Computed values

NaHg2InTe4 (I-4), temperature: 600, bands: hse06, carriers: holes, doping: 19
functional: r²SCAN's bands fitted to HSE06's (with spin-orbit coupling)
electronic band gap used (HSE06 hybrid functional, spin-orbit effects included): 0.62 eV

Ba2WO5 (Pnma, no. 62)
functional: r²SCAN's bands fitted to HSE06's (with spin-orbit coupling)
electronic band gap used (HSE06 hybrid functional, spin-orbit effects included): 4.33 eV

In2GaAlSiTe4 (P1, no. 1), temperature: 600, bands: hse06, carriers: electrons, doping: 19
functional: r²SCAN's bands fitted to HSE06's (with spin-orbit coupling)
electronic band gap used (HSE06 hybrid functional, spin-orbit effects included): 1.70 eV

MgHg2ZnTe4 (I-42m), temperature: 600, bands: hse06, carriers: holes, doping: 19
functional: r²SCAN's bands fitted to HSE06's (with spin-orbit coupling)
electronic band gap used (HSE06 hybrid functional, spin-orbit effects included): 0.95 eV

hafnium diselenide (HfSe2) (P-3m1, no. 164), temperature: 600, bands: hse06, carriers: holes, doping: 19
functional: r²SCAN's bands fitted to HSE06's (with spin-orbit coupling)
electronic band gap used (HSE06 hybrid functional, spin-orbit effects included): 0.65 eV

ordered Mg0.75Zn0.25O (Pm-3m, no. 221)
functional: r²SCAN's bands fitted to HSE06's (with spin-orbit coupling)
electronic band gap used (HSE06 hybrid functional, spin-orbit effects included): 4.20 eV

half-Heusler LuPdSb, temperature: 300, bands: hse06, carriers: holes, doping: 19
functional: r²SCAN's bands fitted to HSE06's (with spin-orbit coupling)
electronic band gap used (HSE06 hybrid functional, spin-orbit effects included): 0.30 eV

ordered GaSb0.75As0.25 (P-43m, no. 215)
functional: r²SCAN's bands fitted to HSE06's (with spin-orbit coupling)
electronic band gap used (HSE06 hybrid functional, spin-orbit effects included): 0.27 eV